First-principles data

## Er-Ga compound ErGa3 (space group Pm-3m, No. 221)
linear response in PBEsol results
electron-phonon mass enhancement parameter λ: 0.57

## yttrium aluminum nitride Y6Al2N (space group Fm-3m, No. 225)
linear response in PBEsol results
electron-phonon mass enhancement parameter λ: 0.39